{"compound": "1L-MoS2/Sc(0001)", "method": "r²SCAN+rVV10 with HSE06 band edges", "remark": "the sheet didn't stay whole; this method failed a lab check: a barrier's change between two contacts, against spectra", "Schottky barrier Φn [eV]": 0.671, "Schottky barrier Φp [eV]": 1.41}
{"compound": "P6/mmm LaGa2(0001) on Pca21 ZrO2(100)", "method": "r²SCAN+rVV10 with HSE06 band edges", "remark": "this method failed a lab check: a barrier's change between two metals on one substrate", "Schottky barrier Φn [eV]": 0.83, "Schottky barrier Φp [eV]": 4.67}
{"compound": "P63/mcm Hf5Si3(0001) on Fm-3m CaF2(111)", "method": "r²SCAN+rVV10 with HSE06 band edges", "remark": "this method failed a lab check: a barrier's change between two metals on one substrate", "Schottky barrier Φn [eV]": 1.62, "Schottky barrier Φp [eV]": 7.87}
{"compound": "TiIr3 on GaP(001)", "method": "r²SCAN with HSE06 band edges", "remark": "this method failed its lab check", "Schottky barrier Φn [eV]": 1.03, "Schottky barrier Φp [eV]": 1.20}
{"compound": "Pm-3m HoMg(111) on R-3c AlF3(0001)", "method": "r²SCAN+rVV10 with HSE06 band edges", "remark": "this method failed a lab check: a barrier's change between two metals on one substrate; 4f levels left out", "Schottky barrier Φn [eV]": 1.92, "Schottky barrier Φp [eV]": 8.83}
{"compound": "Ta2Se3(10-1)/rhombohedral InSe(0001) interface", "method": "r²SCAN+rVV10 with HSE06 band edges", "remark": "this method failed a lab check: a barrier's change between two metals on one substrate", "Schottky barrier Φn [eV]": 0.00, "Schottky barrier Φp [eV]": 1.12}
{"compound": "Mg(0001)/ZnP2(001) interface", "method": "r²SCAN+rVV10 with HSE06 band edges", "remark": "this method failed a lab check: a barrier's change between two metals on one substrate", "Schottky barrier Φn [eV]": 0.730, "Schottky barrier Φp [eV]": 1.40}
{"compound": "CuGa2 on Si(001)", "method": "r²SCAN with HSE06 band edges", "remark": "this method failed its lab check", "Schottky barrier Φn [eV]": 0.67, "Schottky barrier Φp [eV]": 0.45}
{"compound": "Cu(100)/ZnAl2O4(100) interface", "method": "r²SCAN+rVV10 with HSE06 band edges", "remark": "this method failed a lab check: a barrier's change between two metals on one substrate", "Schottky barrier Φn [eV]": 2.51, "Schottky barrier Φp [eV]": 3.52}
{"compound": "Pt2Si on O-terminated diamond(111)", "method": "r²SCAN with HSE06 band edges", "remark": "this method failed its lab check", "Schottky barrier Φn [eV]": 3.08, "Schottky barrier Φp [eV]": 2.21}
{"compound": "Ti2GaN(0001)/4H SiC(10-10) interface", "method": "r²SCAN+rVV10 with HSE06 band edges", "remark": "this method failed a lab check: a barrier's change between two metals on one substrate", "Schottky barrier Φn [eV]": 1.39, "Schottky barrier Φp [eV]": 1.75}
{"compound": "1L-phosphorene/Zr(10-10)", "method": "r²SCAN+rVV10 with HSE06 band edges", "remark": "the sheet didn't stay whole; this method failed a lab check: a barrier's change between two contacts, against spectra", "Schottky barrier Φn [eV]": 0.95, "Schottky barrier Φp [eV]": 0.567}
{"compound": "Ni3Al on AlN(000-1)", "method": "r²SCAN with HSE06 band edges", "remark": "this method failed its lab check", "Schottky barrier Φn [eV]": 3.18, "Schottky barrier Φp [eV]": 2.43}
{"compound": "NbMnGe on AlN(0001)", "method": "r²SCAN with HSE06 band edges", "remark": "this method failed its lab check", "Schottky barrier Φn [eV]": 2.65, "Schottky barrier Φp [eV]": 2.96}
{"compound": "C substituting for Si at the HfSi2(010)/Si(001) interface", "system": "areal density 1.69 × 10¹⁴ cm⁻²", "method": "r2SCAN", "remark": "another sort of site lies lower; a lone dopant may differ; an idealized interface; this method failed its lab check", "Schottky barrier height for electrons, φBn [eV]": 0.27, "hole barrier height [eV]": 0.51}
{"compound": "W in place of Ti at the interface of C49-TiSi2(010) on Si0.5Ge0.5(001)", "system": "1.62×10¹⁴ per cm²", "method": "HSE06", "remark": "an idealized interface; the same calculation in r2SCAN failed its lab check", "Schottky barrier height for electrons, φBn [eV]": 0.47, "hole barrier height [eV]": 0.46}
{"compound": "Al on 3C-SiC(001)", "observed": "Al on SiC (3C): Schottky barrier for electrons 0.16 eV (n-type, as-deposited contact); Al on SiC (6H): Schottky barrier for holes 1.36 eV (p-type, photoresponse)", "method": "r²SCAN with HSE06 band edges", "remark": "this method failed its lab check", "Schottky barrier Φn [eV]": 0.81, "Schottky barrier Φp [eV]": 1.41}
{"compound": "WSi2 on AlN(000-1)", "method": "r²SCAN with HSE06 band edges", "remark": "this method failed its lab check", "Schottky barrier Φn [eV]": 1.82, "Schottky barrier Φp [eV]": 3.79}
{"compound": "V3Sn(100)/RbI(100) interface", "method": "r²SCAN+rVV10 with HSE06 band edges", "remark": "this method failed a lab check: a barrier's change between two metals on one substrate", "Schottky barrier Φn [eV]": 1.39, "Schottky barrier Φp [eV]": 3.21}
{"compound": "In(110)/Ag3PS4(110) interface", "method": "r²SCAN+rVV10 with HSE06 band edges", "remark": "this method failed a lab check: a barrier's change between two metals on one substrate", "Schottky barrier Φn [eV]": 1.10, "Schottky barrier Φp [eV]": 1.20}
{"compound": "Pd(001) in contact with NaTaO3(120)", "method": "r²SCAN+rVV10 with HSE06 band edges", "Schottky barrier Φn [eV]": 0.85}
{"compound": "1L-arsenene/Cu(111)", "method": "r²SCAN+rVV10 with HSE06 band edges", "remark": "this method failed a lab check: a barrier's change between two contacts, against spectra", "Schottky barrier Φn [eV]": 0.694, "Schottky barrier Φp [eV]": 1.411}
{"compound": "1L-HfSe2/1T-TaS2", "method": "r²SCAN+rVV10 with HSE06 band edges", "remark": "this method failed a lab check: a barrier's change between two contacts, against spectra", "Schottky barrier Φn [eV]": 0.487, "Schottky barrier Φp [eV]": 0.649}
{"compound": "Al3Sc(111) in contact with YAlO3(100)", "method": "r²SCAN+rVV10 with HSE06 band edges", "Schottky barrier Φn [eV]": 2.83}
{"compound": "CoAl(110)/BAs(110) interface", "method": "r²SCAN+rVV10 with HSE06 band edges", "remark": "this method failed a lab check: a barrier's change between two metals on one substrate", "Schottky barrier Φn [eV]": 1.27, "Schottky barrier Φp [eV]": 0.48}
{"compound": "Mo2N(001)/MgO(100) interface", "method": "r²SCAN+rVV10 with HSE06 band edges", "remark": "this method failed a lab check: a barrier's change between two metals on one substrate", "Schottky barrier Φn [eV]": 1.81, "Schottky barrier Φp [eV]": 4.88}
{"compound": "MoIr on ZnTe(001)", "method": "r²SCAN with HSE06 band edges", "remark": "this method failed its lab check", "Schottky barrier Φn [eV]": 1.23, "Schottky barrier Φp [eV]": 0.72}
{"compound": "ScPt(110)/MgAl2O4(110) interface", "method": "r²SCAN+rVV10 with HSE06 band edges", "remark": "this method failed a lab check: a barrier's change between two metals on one substrate", "Schottky barrier Φn [eV]": 2.90, "Schottky barrier Φp [eV]": 4.37}
{"compound": "Mo3Te4(01-12)/trigonal La2O3(0001) interface", "method": "r²SCAN+rVV10 with HSE06 band edges", "remark": "this method failed a lab check: a barrier's change between two metals on one substrate", "Schottky barrier Φn [eV]": 3.20, "Schottky barrier Φp [eV]": 2.08}
{"compound": "amorphous Ta1O1.82N0.45 on Ge", "method": "r²SCAN with hybrid band edges", "remark": "a learned potential made the glass; this method failed its lab check", "conduction band discontinuity (Ta1O1.82N0.45 minus Ge) [eV]": 1.227, "valence band discontinuity (barrier for holes from Ge into Ta1O1.82N0.45) [eV]": 2.331}
{"compound": "Pd2Si(10-10)/BaSe3(100) interface", "method": "r²SCAN+rVV10 with HSE06 band edges", "remark": "this method failed a lab check: a barrier's change between two metals on one substrate", "Schottky barrier Φn [eV]": 1.15, "Schottky barrier Φp [eV]": 0.710}
{"compound": "ZrN(100)/GeSe(100) interface", "method": "r²SCAN+rVV10 with HSE06 band edges", "remark": "this method failed a lab check: a barrier's change between two metals on one substrate", "Schottky barrier Φn [eV]": 0.21, "Schottky barrier Φp [eV]": 1.12}